Calculated properties

Compound	Space group	Theory	Result
ZrSiO4	Cmmm, orthorhombic	MACE-MPA-0+D3(BJ) (machine-learned potential)	unit cell volume (12 atoms) 124.6 Å³
Mo2Al2Cu	I4mm, tetragonal	RPBE	unit cell volume (10 atoms) 149.4 Å³; volume per atom 14.94 Å³
Rb3As7	R-3, rhombohedral	r2SCAN+rVV10	cell volume V (hexagonal axes) 1991 Å³; number of atoms in the cell 60
ReF6	R-3, rhombohedral	rVV10	unit cell volume (hexagonal axes) 291.5 Å³; number of formula units Z 3
YGaAlN3	P3m1, trigonal	PET-OMat-S (machine-learned potential)	cell volume V 65.71 Å³; number of formula units Z 1
TiTa	P-3m1, trigonal	PBE+D3(BJ)-ATM+SOC	volume of the conventional unit cell (Z = 2) 69.83 Å³
Li6In5Al	P3m1	DFT-PBE	cell volume V (Z = 1) 235.4 Å³
CaBi2SiO6	Cmc2_1, orthorhombic	DFT (r2SCAN)	unit-cell volume 576.0 Å³; number of atoms in the cell 40; volume per atom 14.40 Å³